When O3-NaScO2 (space group R-3m) is calculated with full matrix elements in PBEsol, on HSE06's bands, the electron mobility μe (full matrix elements) is 32 cm2/V·s.